Simulation summary

When tetragonal Be₂Mg₂OTe₃ in P4̄m2, #115 is calculated with PBEsol, the volume of the unit cell (8 atoms) is 173.5 Å³. When rhombohedral KCuC₂N₂ in R3̄m, #166 is calculated with HSE06 (remark: doubtful: two programs disagree under PBEsol), the volume of the unit cell (hexagonal axes, Z = 3) is 441.0 Å³. We ran r2SCAN on alpha-tin(II) pyrophosphate and found that its volume of the unit cell is 339.7 Å³ and its number of formula units Z is 2. When orthorhombic OsC₂O₂I₂ in Pbca, #61 is calculated with r²SCAN+rVV10, the volume of the unit cell is 1335 Å³, the number of atoms in the cell is 56 and the volume per atom is 23.84 Å³. We ran r2SCAN on tetragonal CaIr₂Zn₂ in P4/nmm, #129 and found that its volume of the unit cell is 175.6 Å³ and its number of atoms in the cell is 10. We ran HSE06+D3 on BaCu2GeS4 in P3121 and found that its volume of the unit cell is 500.4 Å³ and its number of formula units Z is 3. We ran PBEsol on Pb2HfSnO6 in P4/m and found that its volume of the unit cell is 136.0 Å³ and its number of formula units Z is 1. We ran r2SCAN on monoclinic B₈O in C2/m, #12 and found that its volume of the unit cell (108 atoms) is 798.1 Å³ and its volume per atom is 7.390 Å³. When monoclinic Tl₂CuNpCl₈ in P2/m, #10 is calculated with r²SCAN+rVV10, the volume of the unit cell is 346.9 Å³ and the number of formula units Z is 1. When hexagonal Zr (zirconium) in P6₃/mmc, #194 is calculated with r2SCAN, the volume of the unit cell (4 atoms) is 94.36 Å³. When TaMo2N3 in Pmn21 is calculated with PBE, the volume of the unit cell (12 atoms) is 125.0 Å³. We ran r2SCAN on cubic Au₄Hg₉ in I4̄3m, #217 and found that its volume of the unit cell (52 atoms) is 1155 Å³. When wurtzite boron phosphide in P6₃mc, #186 is calculated with r2SCAN, the volume of the unit cell (4 atoms) is 46.72 Å³. When SmBi2O4Cl in P4/mmm is calculated with r2SCAN (remark: doubtful: the cell isn't fully relaxed), the volume of the unit cell (8 atoms) is 137.2 Å³ and the volume per atom is 17.15 Å³. When orthorhombic BaSrTi₂O₆ (BST50) in Pmm2, #25 is calculated with PBEsol, the volume of the unit cell is 124.5 Å³ and the number of atoms in the cell is 10. When tetragonal CaLa₂Rh₄Sn₃ in P4̄m2, #115 is calculated with r2SCAN, the volume of the unit cell is 223.4 Å³ and the number of formula units Z is 1. We ran MS-B86bl on orthorhombic InAl₄NAs₄ in Imm2, #44 and found that its volume of the unit cell (Z = 2) is 417.5 Å³ and its volume per atom is 20.88 Å³. We ran PBEsol on monoclinic Li₂HgSiS₃Se in Cm, #8 and found that its volume of the unit cell (Z = 2) is 336.3 Å³. When Hf2ZrTiO8 in Cmm2 is calculated with PBEsol, the volume of the unit cell (24 atoms) is 287.6 Å³. When orthorhombic Hg₃Zn₂Al in Cmmm, #65 is calculated with vdW-DF-C09 (remark: doubtful: it relaxed to a cell whose proportions differ from the given one's by over 8%), the volume of the unit cell (12 atoms) is 214.2 Å³. When BaRh2Bi2 in P21/m is calculated with r²SCAN+rVV10, the volume of the unit cell is 247.0 Å³ and the number of atoms in the cell is 10. We ran PBEsol on tetragonal HfAu₈ in I4/mmm, #139 and found that its volume of the unit cell is 312.1 Å³ and its number of formula units Z is 2. We ran PET-MAD-S 1.6 (machine-learned potential) on hexagonal Lu₃Ru₂ in P6₃/m, #176 and found that its volume of the unit cell (10 atoms) is 220.9 Å³. We ran r²SCAN+rVV10 on Cs2Si2S5 in I-42m and found that its volume of the unit cell (36 atoms) is 1197 Å³ and its volume per atom is 33.26 Å³. We ran HSE06 on orthorhombic ordered Sn₀.₅Si₀.₅O₂ in C222₁, #20 and found that its volume of the unit cell is 419.9 Å³, its number of atoms in the cell is 24 and its volume per atom is 17.50 Å³. When BaSrMg2Bi4 in I4mm is calculated with PBEsol, the volume of the unit cell (16 atoms) is 511.0 Å³ and the volume per atom is 31.94 Å³. When orthorhombic CaTi₅O₁₁ in Pnma, #62 is calculated with HSE06, the volume of the unit cell is 801.0 Å³ and the number of formula units Z is 4. We ran HSE06 on rock-salt gallium phosphide and found that its volume of the unit cell is 133.9 Å³, its number of atoms in the cell is 8 and its volume per atom is 16.74 Å³. We ran r²SCAN+U on orthorhombic Ba₄FeTa₁₀O₃₀ in Imm2, #44 and found that its volume of the unit cell (Z = 2) is 1211 Å³. When KNaTe in Pnma is calculated with r²SCAN+rVV10, the volume of the unit cell (12 atoms) is 398.4 Å³ and the volume per atom is 33.20 Å³. When orthorhombic Y₆SbS₄ in Cmcm, #63 is calculated with r2SCAN, the volume of the unit cell (44 atoms) is 1027 Å³ and the volume per atom is 23.34 Å³. When half-Heusler ZrCoSb is calculated with PBE, the volume of the unit cell (Z = 4) is 226.6 Å³ and the volume per atom is 18.88 Å³.